{"compound": "C13H14ClN5", "space_group": "P-1", "method": "r2SCAN+rVV10", "effective mass of holes at 4° to the b-axis [m₀]": 2.7, "hole effective mass at 16° from the a* axis [m₀]": 11, "hole effective mass at 10° from the normal to the ab plane [m₀]": 47}